- 10^19 cm⁻³ Si in AlGaN with 79% Al, grown at 810 °C and Δμ(N) = −1.1 eV: HSE (32% exact exchange) defect energies with charge neutrality (remark: the most electrons that any dose of the donor gives) common logarithm of the doping limit per cubic centimetre 15.75
- BP with Be impurities at 10^19 cm⁻³, grown at 1100 °C under conditions corresponding to 0.5 on a scale from anion-poor (0) to anion-rich (1): VASP (PBEsol with hybrid band edges) (remark: in holes, at the solubility limit) common logarithm of the doping limit per cubic centimetre 18.64
- GaAs doped to 10^16.1 cm⁻³ with beryllium, grown at 750 °C in 10^−1 bar of hydrogen with the anion chemical potential a fraction 0.6 of the way from the anion-poor to the anion-rich limit, and subsequently annealed at 400 °C: VASP (PBEsol) (remark: in holes, at the solubility limit) common logarithm of the doping limit per cubic centimetre 20.73
- SnS, doped with 10^17.7 cm⁻³ Tl, grown at 360 °C with anion share 1: HSE (33% exact exchange) defect energies in mass action (remark: in holes, at the solubility limit) common logarithm of the doping limit per cubic centimetre 19.22
- zinc-doped InAs containing 47 mol% GaAs, with a dopant concentration of 10^20.11 cm⁻³, after growth in 10^−1 bar of hydrogen at 900 °C and anion share 0.65 followed by annealing at 400 °C: VASP (PBEsol with hybrid band edges) (remark: in holes, at the solubility limit) common logarithm of the doping limit per cubic centimetre 19.95
- magnesium-doped InP containing 15 mol% AlP, with a dopant concentration of 10^18.3 cm⁻³, after growth in 10^−1 bar of hydrogen at 720 °C and anion share 0.75 followed by annealing at 550 °C: our DFT code (r2SCAN) (remark: in holes, at the solubility limit) common logarithm of the doping limit per cubic centimetre 18.69
- SnSe, doped with 10^19.08 cm⁻³ Na, grown at 310 °C with anion share 1: our DFT code (r2SCAN) (remark: in holes, at the solubility limit) common logarithm of the doping limit per cubic centimetre 19.96
- gallium-doped germanium grown at 900 °C with a dopant concentration of 10^19.92 cm⁻³: VASP (PBEsol) (remark: in holes, at the solubility limit) common logarithm of the doping limit per cubic centimetre 20.96
- solid solution of 10 mol% AlSb in GaSb, Zn-doped at a level of 10^18.5 cm⁻³, after growth at 700 °C with anion share 1: VASP (PBEsol with hybrid band edges) (remark: in holes, at the solubility limit) common logarithm of the doping limit per cubic centimetre 20.45
- BAs doped to 10^18.5 cm⁻³ with beryllium, grown at 900 °C in 10^−3 bar of hydrogen with the anion chemical potential a fraction 0 of the way from the anion-poor to the anion-rich limit, and subsequently annealed at 575 °C: HSE (25% exact exchange, 33% in cubic BN) defect energies in mass action (remark: in holes, at the solubility limit) common logarithm of the doping limit per cubic centimetre 19.08
- ZnTe with Cu impurities at 10^16.9 cm⁻³, grown at 650 °C under conditions corresponding to 0.93 on a scale from anion-poor (0) to anion-rich (1): VASP (PBEsol with hybrid band edges) (remark: in holes, at the solubility limit) common logarithm of the doping limit per cubic centimetre 18.36
- GaAs with 40% AlAs, doped with 10^17.6 cm⁻³ Be, grown at 600 °C with anion share 0.5: VASP (PBEsol with hybrid band edges) (remark: in holes, at the solubility limit) common logarithm of the doping limit per cubic centimetre 18.75
- beryllium-doped GaSb containing 40 mol% AlSb, with a dopant concentration of 10^17.3 cm⁻³, after growth in 10^−3 bar of hydrogen at 400 °C and anion share 0.65 followed by annealing at 350 °C: HSE (33% exact exchange) defect energies in mass action (remark: in holes, at the solubility limit) common logarithm of the doping limit per cubic centimetre 18.88
- beryllium-doped BAs containing 10 mol% BP, with a dopant concentration of 10^19.78 cm⁻³, after growth in 10^−3 bar of hydrogen at 900 °C and anion share 0.25 followed by annealing at 575 °C: VASP (PBEsol with hybrid band edges) (remark: in holes, at the solubility limit) common logarithm of the doping limit per cubic centimetre 19.15
- solid solution of 20 mol% GaAs in GaSb, Zn-doped at a level of 10^19.7 cm⁻³, after growth at 700 °C with anion share 0.42: VASP (PBEsol with hybrid band edges) (remark: in holes, at the solubility limit) common logarithm of the doping limit per cubic centimetre 20.20
- SnSe with Cu impurities at 10^19 cm⁻³, grown at 500 °C under conditions corresponding to 1 on a scale from anion-poor (0) to anion-rich (1): VASP (PBEsol) (remark: in holes, at the solubility limit) common logarithm of the doping limit per cubic centimetre 20.13
- 4H-SiC:Al ([Al] = 10^20.4 cm⁻³, growth temperature 2100 °C, anion share 0.8): HSE06 defect energies in mass action (remark: in holes, at the solubility limit) common logarithm of the doping limit per cubic centimetre 19.15
- ZnTe with As impurities at 10^17.1 cm⁻³, grown at 700 °C under conditions corresponding to 0.5 on a scale from anion-poor (0) to anion-rich (1): VASP (PBEsol with hybrid band edges) (remark: in holes, at the solubility limit) common logarithm of the doping limit per cubic centimetre 18.28
- SnO with Na impurities at 10^19.7 cm⁻³, grown at 440 °C under conditions corresponding to 1 on a scale from anion-poor (0) to anion-rich (1): VASP (PBEsol with hybrid band edges) (remark: in holes, at the solubility limit) common logarithm of the doping limit per cubic centimetre 18.35